DFT results

1. GaRhSe3 in R3m, no. 160: r²SCAN+rVV10 volume of the conventional unit cell (hexagonal axes, Z = 3) 327.0 Å³
2. α-NbO2: B3LYP conventional cell volume 1148 Å³, number of formula units Z 32